Simulation summary

GaCdZnNaO4 (I-4, tetragonal) by HSE06 => unit cell volume 214.9 Å³, number of atoms in the cell 16, volume per atom 13.43 Å³
AuBe5-type Ni5Zr (F-43m, cubic) by PBE => unit cell volume 301.3 Å³, number of atoms in the cell 24
Y4As2O3 (P-6m2, hexagonal) by PBEsol => unit cell volume 166.2 Å³, number of formula units Z 1, volume per atom 18.47 Å³
Mo3Nb2Ta (P4/mmm, tetragonal) by MS-B86bl => unit cell volume 99.25 Å³, number of atoms in the cell 6
Ta2Pd (I4/mmm) by EAM (force field) (remark: doubtful: it relaxed to a cell whose proportions differ from the given one's by over 8%) => unit cell volume 101.3 Å³, number of atoms in the cell 6
C16H14Cl2N4OZn (P-1, triclinic) by r²SCAN+rVV10 => unit cell volume 814.7 Å³, number of atoms in the cell 76, volume per atom 10.72 Å³
platinum tetrafluoride (Fdd2, orthorhombic) by r²SCAN+rVV10 => unit cell volume 491.2 Å³, number of atoms in the cell 40, volume per atom 12.28 Å³
BaSb2As2O11 (R-3m) by r2SCAN => unit cell volume (hexagonal axes) 741.5 Å³, number of formula units Z 3
Zr3Ta3Sn4 (Amm2) by PBE => unit cell volume (20 atoms) 423.8 Å³
RuMnAs (P-62m, hexagonal) by MACE-MPA-0 (machine-learned potential) => unit cell volume 134.6 Å³, number of atoms in the cell 9, volume per atom 14.96 Å³
Ni2PdCo5 (R3m, rhombohedral) by r2SCAN => unit cell volume (hexagonal axes) 272.8 Å³, number of atoms in the cell 24
CrMoN2 (P63/mmc) by PET-OMat-S (machine-learned potential) => unit cell volume (8 atoms) 72.51 Å³, volume per atom 9.063 Å³
CsCl-type GaCo by PBE => unit cell volume 23.93 Å³, number of formula units Z 1
Zr3TiN4 (Pmmm, orthorhombic) by PBEsol => unit cell volume 89.88 Å³, number of formula units Z 1
MoW3 (Immm) by SCAN+rVV10 => unit cell volume (8 atoms) 124.6 Å³
InGaAsSb (P2/m, monoclinic) by r2SCAN => unit cell volume 234.4 Å³, number of formula units Z 2
PdPtMg2 (I4/mmm, tetragonal) by WC => unit cell volume (8 atoms) 124.2 Å³, volume per atom 15.53 Å³
Rb6ClBr5 (C2/m, monoclinic) by PBEsol => unit cell volume (Z = 2) 795.2 Å³
Al2CuIr (P3m1, trigonal) by PBEsol => unit cell volume (4 atoms) 56.35 Å³
CuMnOSe (P2/c) by r²SCAN+rVV10 => unit cell volume (Z = 4) 268.8 Å³, volume per atom 16.80 Å³
Pd2La2SiAs (P-6m2, hexagonal) by rev-vdW-DF2 => unit cell volume 135.9 Å³, number of formula units Z 1, volume per atom 22.66 Å³
Ga4AsP3 (P-43m, cubic) by PBEsol => unit cell volume 165.7 Å³, number of formula units Z 1
NiLaBaSbO6 (Cm, monoclinic) by PBEsol => unit cell volume (Z = 2) 257.0 Å³, volume per atom 12.85 Å³
ZnSrSO5 (C2/c, monoclinic) by r²SCAN+D3(BJ)-ATM => unit cell volume 348.2 Å³, number of atoms in the cell 32
LaLiTe2 (P3m1, trigonal) by r2SCAN => unit cell volume (Z = 1) 139.7 Å³, volume per atom 34.91 Å³
sodium tetraamidogallate (P21/c, monoclinic) by r²SCAN+rVV10 => unit cell volume 534.8 Å³, number of atoms in the cell 56
plutonium (Fddd, orthorhombic) by PBEsol => unit cell volume 134.5 Å³, number of atoms in the cell 8
HgZnSSe (Pmm2, orthorhombic) by SCAN => unit cell volume 95.72 Å³, number of atoms in the cell 4
AlHf2N MAX phase by PBEsol => unit cell volume (8 atoms) 123.3 Å³
LaPdSiH (P4/nmm) by r2SCAN => unit cell volume (8 atoms) 138.3 Å³, volume per atom 17.29 Å³
alpha-uranium disilicide by HSE06 => unit cell volume (12 atoms) 226.7 Å³, volume per atom 18.89 Å³
1T-TaS2 (P-3m1) by optB88-vdW => unit cell volume 58.30 Å³, number of formula units Z 1